compound & symmetry & theory & remark & result \\
\hline
Mg$_6$ZnAlSbTe$_7$ & No. 28 & r2SCAN+rVV10 & - & unit cell volume (Z = 2) 1028 Å³ \\
cubic PbZrO3 & Pm-3m & SevenNet-l3i5 (machine-learned potential) & - & volume of the unit cell (5 atoms) 74.61 Å³ \\
C4H3AgN2O & P21/c, #14 & r2SCAN+rVV10 & - & unit cell volume (44 atoms) 430.8 Å³; volume per atom 9.790 Å³ \\
TiNb$_5$Ga$_2$C$_2$ & No. 38 & r²SCAN & - & conventional cell volume (20 atoms) 294.6 Å³ \\
orthorhombic LaScO3 & Pnma & GGA-PBE & - & unit cell volume 271.5 Å³; number of formula units Z 4 \\
TaWMo2Si8 & Pmmm & HSEsol & - & cell volume V (12 atoms) 160.4 Å³; volume per atom 13.37 Å³ \\
1T-VS$_2$ & No. 164 & r2SCAN+rVV10 & - & cell volume V (Z = 1) 52.80 Å³ \\
RbYbSe$_2$ & No. 166 & OFR2 & - & cell volume (hexagonal axes) 343.7 Å³; number of formula units Z 3 \\
VReS2Se2 & P-6m2 & LDA & doubtful & unit cell volume (Z = 1) 104.8 Å³ \\
PtPaSe & P4/nmm & LDA & - & unit cell volume 122.8 Å³; number of atoms in the cell 6 \\
Y$_3$Pd$_2$Pt$_4$In$_3$ & No. 139 & r²SCAN & - & volume of the unit cell 463.2 Å³; number of formula units Z 2 \\
NiB & No. 63 & GGA-PBE & - & volume of the unit cell (Z = 4) 64.66 Å³ \\
Mg3Sb2 & P-3m1 & MS2 & - & conventional cell volume (Z = 1) 129.4 Å³ \\
NiAs-type CrTe & P63/mmc & GGA-PBEsol & - & unit-cell volume 83.68 Å³; number of formula units Z 2 \\
Ti$_3$WN$_4$ & No. 221 & r²SCAN & - & cell volume (8 atoms) 76.96 Å³ \\
Sr2Au3AlPb4 & P-4m2 & vdW-DF3-opt1 & - & unit cell volume 267.5 Å³; number of formula units Z 1 \\
SrNiH6 & R-3m & GGA-PBEsol & - & volume of the conventional unit cell (hexagonal axes, Z = 3) 214.6 Å³; volume per atom 8.941 Å³ \\
Zr$_2$HfCN$_2$ & No. 156 & SevenNet-l3i5 (machine-learned potential) & - & volume of the unit cell 148.7 Å³; number of formula units Z 2 \\
Ru$_2$NiPtO$_8$ & No. 71 & HSE & doubtful & unit cell volume (24 atoms) 246.9 Å³ \\
Nb4InAlC2 & P-6m2 & LDA & - & conventional cell volume (8 atoms) 117.5 Å³ \\
tetragonal Mo$_2$B & No. 140 & GGA-PBE & - & cell volume V (Z = 4) 146.9 Å³ \\
glaserite-type K$_3$ScV$_2$O$_8$ & - & r²SCAN & - & unit cell volume 212.8 Å³; number of formula units Z 1 \\
Mg$_2$CdHgZn$_2$Te$_6$ & No. 3 & PET-OMat-S (machine-learned potential) & - & cell volume 357.5 Å³; number of atoms in the cell 12 \\
WGe$_2$SiO$_8$ & No. 35 & PET-OMat-S (machine-learned potential) & - & cell volume V (24 atoms) 239.3 Å³ \\
AuAgIn & No. 160 & MACE-MPA-0 (machine-learned potential) & - & volume of the unit cell (hexagonal axes) 182.2 Å³; number of formula units Z 3 \\
CuAuCrO$_5$ & No. 12 & r2SCAN+U & - & cell volume 454.1 Å³; number of formula units Z 4; volume per atom 14.19 Å³ \\
MnBe$_2$P$_2$ & No. 137 & r2SCAN+rVV10 & - & unit cell volume 150.9 Å³; number of atoms in the cell 10; volume per atom 15.09 Å³ \\
LiU3Sb5 & P63/mcm & r2SCAN+rVV10 & - & cell volume (Z = 2) 452.3 Å³ \\
In$_2$Se & No. 164 & MACE-MPA-0 (machine-learned potential) & - & conventional cell volume 85.84 Å³; number of formula units Z 1; volume per atom 28.61 Å³ \\
Li$_2$Cr$_3$TeO$_8$ & No. 166 & GGA-PBEsol & - & volume of the unit cell (hexagonal axes, 42 atoms) 452.6 Å³ \\
Sr$_5$NpN$_5$ & No. 5 & r²SCAN & - & cell volume V 425.7 Å³; number of formula units Z 2 \\
SbBP2 & P3m1 & GGA-PBEsol & - & cell volume V (4 atoms) 68.99 Å³ \\